Task: estimate the r2SCAN result for monoclinic Sc4GeTe2S [P2/m, No. 10].
Answer: wavelength of the dip in R(λ) 430 nm and minimum reflectance of the dip 32 %

Task: estimate the r2SCAN result for tetragonal Ba3Ag2Zn [P4/mmm, No. 123].
Answer: wavelength of the dip in R(λ) 610 nm and minimum reflectance of the dip 29 %

Task: estimate the r2SCAN result for CaCrAs2 [R-3m].
Answer: wavelength of the dip in R(λ) 720 nm and minimum reflectance of the dip 26 %

Q: What does r2SCAN give for orthorhombic SrAg2AlS4 [I222, No. 23]?
A: The wavelength of the dip in R(λ) is 500 nm and the minimum reflectance of the dip is 13 %.